We ran r²SCAN+D3(BJ)-ATM on C4O2Se4 (P2_1/c, No. 14) and found that its volume of the conventional unit cell (Z = 2) is 384.7 Å³ and its volume per atom is 19.23 Å³.

We ran r²SCAN+U on FeTiWO6 (P4_2nm, No. 102) and found that its volume of the conventional unit cell (Z = 2) is 197.3 Å³ and its volume per atom is 10.96 Å³.